Crystal & Space group & Functional & Incompressibility [GPa] \\
\hline
HfNbSi & P4/nmm & r²SCAN & 166 \\